Computed values

| formula | symmetry | method | remark | energy difference ΔE with respect to the P6/mmm ordered configuration [meV per atom] |
|---|---|---|---|---|
| MgSiB4 | Cmmm | WC | doubtful: it includes the strain energy of another functional's geometry | -7.415 |